formula; space group; theory; bulk modulus [GPa]
Sr2Cu(PO4)2; C2/m, monoclinic; r2SCAN+U; 74